Calculated properties

compound  symmetry  system  theory  mean relative phonon linewidth at room temperature (BTE, HSE06) [%]  off-diagonal share of the lattice thermal conductivity at room temperature in an HSE06 BTE calculation [%]
K2Cu3Se4O12  P-1, triclinic  temperature: 300  Boltzmann equation in the hybrid HSE06  5.20  37.00